First-principles data

HSE06 hybrid DFT run on In3AlAsP3 in Pmm2, no. 25 finished: mean nearest-neighbour (NN) distance of arsenic for a coordination number of 4 = 2.551 angstrom